First-principles data

r2SCAN meta-GGA predicts that Mg7Si2O14H6 (P63, hexagonal) (T = 300 K) has a lattice thermal conductivity along the a axis of 4.2 W/(m·K), a lattice thermal conductivity along [010] of 4.2 W/(m·K) and a c-axis lattice thermal conductivity of 5.2 W/(m·K).
r2SCAN meta-GGA predicts that Sr2Ga2S5 (Pbca) (at 600 K) has a lattice thermal conductivity along the a axis of 0.98 W/(m·K), a lattice thermal conductivity along [010] of 0.75 W/(m·K) and a c-axis lattice thermal conductivity of 1.0 W/(m·K).
r2SCAN meta-GGA predicts that GaIn7O12 (C2/c, monoclinic) (T = 600 K) has a lattice thermal conductivity along the a axis of 4.5 W/(m·K), a lattice thermal conductivity along [010] of 4.5 W/(m·K) and a c-axis lattice thermal conductivity of 4.6 W/(m·K).
r2SCAN+rVV10 gives ZnCd4Te5 (R3m, rhombohedral) (T = 300 K) a lattice thermal conductivity of 3.7 W/(m·K), an isotopically pure κph of 3.7 W/(m·K), a κph with boundary scattering for 100 nm grains of 2.0 W/(m·K), a lattice thermal diffusivity (D_lat) of 3.1 mm²/s, an isochoric heat capacity per unit volume of 1.21 MJ/(m³ K) and an anharmonic phonon line width in % of frequency (heat-capacity-weighted average) of 2.4.
r2SCAN meta-GGA gives Ba2GdC2O6F3 (Pbcn, orthorhombic) (T = 300 K) a lattice thermal conductivity along the a axis of 1.5 W/(m·K), a lattice thermal conductivity along [010] of 1.6 W/(m·K) and a c-axis lattice thermal conductivity of 1.6 W/(m·K).
r2SCAN+rVV10 predicts that GaOCl (Pmmn, orthorhombic) (T = 300 K) has a lattice thermal conductivity along the a axis of 15 W/(m·K), a lattice thermal conductivity along [010] of 12 W/(m·K) and a c-axis lattice thermal conductivity of 1.4 W/(m·K).
r2SCAN+U gives InMnMgO4 (P4122, tetragonal) (T = 600 K) a lattice thermal conductivity along the a axis of 7.3 W/(m·K), a lattice thermal conductivity along [010] of 7.3 W/(m·K) and a c-axis lattice thermal conductivity of 6.0 W/(m·K).
r2SCAN meta-GGA gives ScGaO3 (R-3) (at 300 K) a lattice thermal conductivity of 11 W/(m·K), an isotopically pure κph of 11 W/(m·K), a κph with boundary scattering for 100 nm grains of 6.8 W/(m·K), a lattice thermal diffusivity (D_lat) of 3.7 mm²/s, an isochoric heat capacity per unit volume of 2.96 MJ/(m³ K) and an anharmonic phonon line width in % of frequency (heat-capacity-weighted average) of 2.2.